Calculated properties

Compound & Space group & Theory & Remark & Highest optical phonon frequency at Γ [cm-1] \\
\hline
Ga₂Al₂B₃P₇ & I-4m2 & PBEsol & without LO-TO splitting & 667 \\